| crystal | theory | result |
|---|---|---|
| NdCd(111) [Pm-3m] on GaF3(01-12) [R-3c] | r²SCAN+rVV10 | shortest film–substrate distance 2.28 Å; interface dipole Δ -3.07 eV |
| HoRh(111) [Pm-3m] on B6O(0001) [R-3m] | r²SCAN+rVV10 | shortest film–substrate distance 2.17 Å; interface dipole Δ -1.00 eV |
| Pnnm Pd2B(101) on P6322 BaAl2O4(10-10) | r²SCAN+rVV10 | shortest film–substrate distance 1.32 Å; interface dipole Δ 2.93 eV |
| ZrW2(111) [Fd-3m] on InSe(0001) [P-6m2] | r²SCAN+rVV10 | shortest film–substrate distance 2.54 Å; interface dipole Δ -1.61 eV |
| AuSn(10-11) [P63/mmc] on YNiBi(110) [F-43m] | r²SCAN+rVV10 | shortest film–substrate distance 2.53 Å; interface dipole Δ 0.92 eV |
| LaRh(010) [Cmcm] on LiF(100) [Fm-3m] | r²SCAN+rVV10 | shortest film–substrate distance 2.80 Å; interface dipole Δ 1.17 eV |
| Si3N4(10-10) [P63/m] on Au2O3(110) [Fdd2] | r²SCAN+rVV10 | shortest film–substrate distance 1.30 Å; interface dipole Δ -0.21 eV |
| Sc3InN(100) [Pm-3m] on CaAgAs(10-10) [P-62m] | r²SCAN+rVV10 | shortest film–substrate distance 2.68 Å; interface dipole Δ -0.19 eV |
| Pnma PtSi(101) on P21/m ZrSe3(001) | r²SCAN+rVV10 | shortest film–substrate distance 2.42 Å; interface dipole Δ 0.15 eV |
| YSi(010) [Cmcm] on CaAgAs(10-10) [P-62m] | r²SCAN+rVV10 | shortest film–substrate distance 2.59 Å; interface dipole Δ -1.19 eV |
| CuTe(001) [Pmmn] on Bi2O2Se(103) [I4/mmm], fit 2 | r²SCAN+rVV10 | shortest film–substrate distance 3.28 Å; interface dipole Δ -0.190 eV |
| PdSb2(110) [Pa-3] on ZnS(110) [F-43m] | r²SCAN+rVV10 | shortest film–substrate distance 2.46 Å; interface dipole Δ -0.315 eV |
| Cu3TaSe4(100) [P-43m] on Sr3P4(110) [Fdd2] | r²SCAN+rVV10 | shortest film–substrate distance 2.29 Å; interface dipole Δ 1.21 eV |
| Re(0001) [P63/mmc] on SrN2O6(111) [Pa-3] | r²SCAN+rVV10 | shortest film–substrate distance 2.00 Å; interface dipole Δ -0.228 eV |
| YB12(100) [Fm-3m] on SrO(100) [Fm-3m] | r²SCAN+rVV10 | shortest film–substrate distance 1.52 Å; interface dipole Δ 4.25 eV |
| I41md NbP(001) on F-43m AlAs(110) | r²SCAN+rVV10 | shortest film–substrate distance 2.59 Å |
| ZnIn2Se4(100) [I-4] on MgAl2O4(100) [Fd-3m] | r²SCAN+rVV10 | shortest film–substrate distance 1.89 Å |
| Fm-3m Ag(110) on Pnma SnSe(100) | r²SCAN+rVV10 | shortest film–substrate distance 2.72 Å; interface dipole Δ 0.286 eV |
| LuPd(110) [Pm-3m] on RbErO2(0001) [R-3m] | r²SCAN+rVV10 | shortest film–substrate distance 3.89 Å; interface dipole Δ 2.02 eV |
| ZnS(100) [F-43m] on SiO2(001) [P41212] | r²SCAN+rVV10 | shortest film–substrate distance 1.87 Å |
| Y5Ge3(0001) [P63/mcm] on Ge2Sb2Te5(0001) [P-3m1] | r²SCAN+rVV10 | shortest film–substrate distance 2.98 Å; interface dipole Δ -2.19 eV |
| Ni3Sn4(100) [C2/m] on AlN(10-10) [P63mc] | r²SCAN+rVV10 | shortest film–substrate distance 1.89 Å |
| P-43m Cu3NbS4(100) on P42/nmc ZrO2(001) | r²SCAN+rVV10 | shortest film–substrate distance 1.88 Å |
| Fm-3m NbC(100) on R-3m GeSb2Te4(0001) | r²SCAN+rVV10 | shortest film–substrate distance 3.11 Å |
| P42/mnm MoO2(100) on I-42d CuInS2(103) | r²SCAN+rVV10 | shortest film–substrate distance 2.11 Å; interface dipole Δ 0.652 eV |
| Ta2C(0001) [P-3m1] on ZnO(10-10) [P63mc] | r²SCAN+rVV10 | shortest film–substrate distance 2.02 Å; interface dipole Δ 0.56 eV |
| ThRh3(100) [Pm-3m] on ScPtSb(100) [F-43m] | r²SCAN+rVV10 | shortest film–substrate distance 2.54 Å; interface dipole Δ 0.76 eV |
| P-43m Cu3NbSe4(100) on Cmc21 SrBi2Ta2O9(100) | r²SCAN+rVV10 | shortest film–substrate distance 2.03 Å |
| Fm-3m Pt(111) on R-3 NiTiO3(0001) | r²SCAN+rVV10 | shortest film–substrate distance 2.56 Å; interface dipole Δ 1.14 eV |
| Fd-3m LuIr2(111) on P21/m TiS3(10-1) | r²SCAN+rVV10 | shortest film–substrate distance 2.20 Å; interface dipole Δ -0.95 eV |
| Ti3Al(0001) [P63/mmc] on LaYO3(110) [Pnma] | r²SCAN+rVV10 | shortest film–substrate distance 2.01 Å; interface dipole Δ 3.40 eV |
| CoSi2(111) [Fm-3m] on YOF(0001) [R-3m] | r²SCAN+rVV10 | shortest film–substrate distance 2.09 Å; interface dipole Δ 1.66 eV |